DFT results

compound  symmetry  system  method  remark  result
Sc2RuIr  #123  -  r²SCAN  metallic, and in good metals electrons carry most of the heat  electronic thermal conductivity by Wiedemann Franz at 300 K 190 W/(m K); bulk over shear modulus 2.13; longitudinal sound speed 5.29 km/s; transverse sound speed 2.84 km/s; mean sound speed 3.17 km/s; Debye temperature 372 K; minimum lattice thermal conductivity 0.95 W/(m K)
CsY(BH4)4  #88  -  r²SCAN  -  electron effective mass 2.10 electron masses
SrNbVO6  #143  -  r²SCAN  -  electron mass (in the ab plane) 8.2 m_e; electron mass (along c) 42 m_e
AuAlTe2  #84  F_Te, at the allowed chemical potentials that minimize its formation energy  r2SCAN+rVV10 with HSE06 band edges  -  formation energy with Fermi level at valence band top (charge +1) 0.31 eV; formation energy with Fermi level at valence band top (charge -1) 3.04 eV
zirconium trisulfide/germanium monohydride bilayer  -  -  r2SCAN+rVV10 with HSE06 band edges  unreliable, as it has next to no gap; this method failed a lab check: barrier for holes  hole barrier from the lower sheet into the upper 1.479 eV
Ba3LaBiS6  #167  -  r2SCAN+rVV10  -  bulk over shear modulus 1.81; longitudinal sound speed 4.11 km/s; transverse sound speed 2.32 km/s; mean sound speed 2.58 km/s; Debye temperature 251 K; minimum lattice thermal conductivity 0.52 W/(m K)
AgCuHgGeS4  I-4  F on S's site, in the growth that favours it most  r2SCAN with HSE06 band edges  -  formation energy with Fermi level at valence band top (charge +1) 0.14 eV; formation energy with Fermi level at valence band top (charge 0) 1.17 eV; formation energy with Fermi level at valence band top (charge -1) 2.63 eV
Cs2CdPH  #11  -  r2SCAN+rVV10  -  volume 32 Å³ per atom
CaBe4CN2  #38  -  r²SCAN  -  magnetic moment 0.0 μB per atom
Ti2Ni9In  #123  -  r²SCAN  -  electrons per atom (filled shells, Ti 3d) 2.9; band centre from the Fermi level (filled shells, Ti 3d) -2.67 eV; electrons per atom (filled shells, Ni 3d) 8.9; band centre from the Fermi level (filled shells, Ni 3d) -1.91 eV; electrons per atom (filled shells, In 5s) 1.3; band centre from the Fermi level (filled shells, In 5s) -6.64 eV
KNa2VF6  #14  -  r2SCAN+U  -  nearest neighbours (V–F) 1.92 Å; nearest neighbours (Na–F) 2.24 Å; nearest neighbours (K–F) 2.44 Å
rubidium trimolybdate  #15  -  r²SCAN  -  strongest infrared line 701 cm-1; strongest infrared line's intensity 1349 km/mol; total infrared intensity 8841 km/mol; highest polar longitudinal frequency 986 cm-1
BaAgAs  #194  -  r2SCAN+rVV10  -  formation energy -0.9 eV per atom
ZrRhSi3  #65  -  r²SCAN  -  field gradient Vzz (Zr) 2.42 ×10²¹ V/m²; field gradient's asymmetry (Zr) 0.86; quadrupole coupling size (Zr) 10.3 MHz; highest NQR line (Zr) 2.79 MHz; field gradient Vzz (Rh) -3.69 ×10²¹ V/m²; field gradient's asymmetry (Rh) 0.05
double perovskite La2CoPtO6  -  -  r2SCAN+U  -  magnetic moment 0.0 μB per atom
In7GaSn4  C2/m  -  r²SCAN  -  states at the Fermi level 0.48 per eV per atom